First-principles data

r2SCAN+rVV10 gives triclinic Cu2CdP8 (P-1, No. 2) a unit cell volume (Z = 1) of 201.5 Å³.
HSE gives orthorhombic CoAuIn (Imma, No. 74) a cell volume (Z = 4) of 217.3 Å³.
PET-OMat-S (machine-learned potential) predicts that monoclinic zirconium(IV) oxide (ZrO2) (C2/m, No. 12) has a unit-cell volume of 272.9 Å³ and a number of atoms in the cell of 18.
r²SCAN gives trigonal TaWC (P3m1, No. 156) a unit cell volume (3 atoms) of 39.21 Å³.
GGA-PBEsol predicts that tetragonal TiPdGe (P4/nmm, No. 129) has a unit-cell volume (6 atoms) of 93.09 Å³ and a volume per atom of 15.52 Å³.
r²SCAN predicts that Cu3TlS6 (Cmmm) has a cell volume V (20 atoms) of 380.4 Å³.
BEEF-vdW gives tetragonal NbCoGa5 (P4/mmm, No. 123) a conventional cell volume (Z = 1) of 111.6 Å³.
PBE+D3 predicts that orthorhombic I (Cmce) has a unit cell volume (8 atoms) of 317.8 Å³.
r²SCAN gives tetragonal Ag2AlBO4 (I-4, No. 82) a cell volume V (Z = 2) of 173.8 Å³.
r²SCAN predicts that cubic Zr4Rh7Ga6 (Im-3m, No. 229) has a unit cell volume (Z = 2) of 543.7 Å³ and a volume per atom of 15.99 Å³.
PET-OMat-S (machine-learned potential) predicts that SnO2 (P1) has a unit cell volume of 331.4 Å³ and a number of atoms in the cell of 12.
r²SCAN predicts that Nb12NiSi5 (I422) has a unit-cell volume (Z = 2) of 582.5 Å³.
GFN1-xTB (tight binding) predicts that orthorhombic Al4P2AsSb (Pmm2, No. 25) has a cell volume V of 177.6 Å³, a number of atoms in the cell of 8 and a volume per atom of 22.20 Å³.
CHGNet 0.3.0 (machine-learned potential) predicts that rhombohedral LiMg2Mn3O8 (R3m, No. 160) has a cell volume (hexagonal axes) of 447.8 Å³, a number of atoms in the cell of 42 and a volume per atom of 10.66 Å³.
GGA-PBEsol gives monoclinic Pd2GeSi (P21/m, No. 11) a cell volume V of 121.9 Å³, a number of formula units Z of 2 and a volume per atom of 15.24 Å³.
r²SCAN predicts that hexagonal ThCo2Ni3 (P6/mmm, No. 191) has a unit cell volume of 82.44 Å³, a number of formula units Z of 1 and a volume per atom of 13.74 Å³.